Crystal & Symmetry & Method & Result \\
\hline
ScPd2Ag & No. 123 & r2SCAN meta-GGA & unit-cell volume 64.99 Å³; number of formula units Z 1 \\
MgLaAu2Zn2 & No. 164 & SevenNet-0 (machine-learned potential) & cell volume (Z = 1) 124.7 Å³; volume per atom 20.78 Å³ \\